We ran r2SCAN+rVV10 on Y₄SbPSe₂ (P2/m, no. 10) and found that its energy above hull (E_hull) is 39 meV per atom, its cohesive energy per atom is 5.51 eV per atom, its Fermi-level density of states is 0.37 per eV per atom, its band-structure Sommerfeld coefficient γ_band is 6.96 mJ/(mol K²), its crystal density is 5.54 g/cm³ and its ΔH_f (incl. SOC) is -1.870 eV per atom.

When SnSr₂BaN (P4/mmm, no. 123) is calculated with r2SCAN+rVV10, the energy above hull (E_hull) is 39 meV per atom, the cohesive energy per atom is 3.65 eV per atom, the Fermi-level density of states is 0.70 per eV per atom, the band-structure Sommerfeld coefficient γ_band is 8.30 mJ/(mol K²), the crystal density is 4.97 g/cm³ and the ΔH_f (incl. SOC) is -0.782 eV per atom.

We ran r²SCAN on Mo₂VNb (Fm3̄m, no. 225) and found that its wavenumber of the lowest-lying optical phonon at the Brillouin zone centre (negative if imaginary) is 205.2 cm-1, its linear CTE α_avg (300 K) is 6.088 ×10⁻⁶ K⁻¹, its Grüneisen constant γ at 300 K is 1.667, its heat capacity at 300 K under constant pressure is 94.72 J/(mol K) and its S(298.15 K) is 112.28 J/(mol K).

When InAlGa₈Fe₂ (I4/m, no. 87) is calculated with PBEsol+DMFT, the Sommerfeld parameter γ is 40.26 mJ/(mol K²).

Measurements on Sn2SrSe4 (orthorhombic) find a density of 5.245 g/cm³ (calculated from X-ray cell). When Sn₂SrSe₄ (Cmcm, no. 63) is calculated with r2SCAN+rVV10, the energy above hull (E_hull) is 50 meV per atom, the cohesive energy per atom is 3.77 eV per atom, the Fermi-level density of states is 0.24 per eV per atom, the band-structure Sommerfeld coefficient γ_band is 3.92 mJ/(mol K²), the crystal density is 5.64 g/cm³ and the ΔH_f (incl. SOC) is -0.954 eV per atom.

When Al₄Co₃Sc (Im3̄m, no. 229) is calculated with PBEsol+DMFT, the Sommerfeld parameter γ is 27.208 mJ/(mol K²).

When TiPt₂O₆ (Pnnm, no. 58) is calculated with r2SCAN+U, quasi-harmonic to first order, at constant pressure, with the electrons' part, if any, the r2SCAN+U isobaric heat capacity at 300 K is 162.0 J/(mol K).

We ran r2SCAN+U on V₂TaTiO₆ (P1, no. 1) and found that its heat capacity at constant volume (50 K) is 19 J/(mol K), its heat capacity at constant volume (100 K) is 66 J/(mol K), its heat capacity at constant volume (200 K) is 148 J/(mol K), its heat capacity at constant volume (298 K) is 191 J/(mol K), its heat capacity at constant volume (600 K) is 232 J/(mol K) and its heat capacity at constant volume (1000 K) is 243 J/(mol K).